DFT-r2SCAN gives V<sub>7</sub>W (Im-3m, cubic) a red-green coordinate a* minus yellow-blue coordinate b* of -4.8.